Calculated properties

formula & symmetry & method & remark & threshold energy for direct absorption of 1 per micrometer [eV] & theoretical energy difference ΔE (absorption onset minus band gap) [eV] & threshold energy for direct absorption of 10 per micrometer [eV] & direct absorption coefficient at 589 nm [per μm] & maximum theoretical PV efficiency for a 0.5-micrometer-thick absorber (direct absorption only) [%] \\
\hline
monoclinic Ho$_2$NdCs$_3$Se$_6$ & C2/m, #12 & r2SCAN+rVV10 shifted to the HSE06 gap & 4f levels left out & 3.24 & 0.68 & 3.34 & 0.00 & 2.1 \\
orthorhombic BeZnS$_2$ & Pmn2$_1$, #31 & r2SCAN shifted to the HSE06 gap & - & 4.68 & 0.77 & 5.29 & 0.00 & 0.0 \\
triclinic C$_5$H$_9$NO$_6$P$_2$S & P$\bar{1}$, #2 & r2SCAN+rVV10 shifted to the HSE06 gap & - & 4.89 & 0.06 & 4.89 & 0.00 & 0.0 \\
FrGdHgS3 & Cmcm & r2SCAN+rVV10 shifted to the HSE06 gap & - & 2.99 & 0.06 & 3.74 & 0.00 & 4.7 \\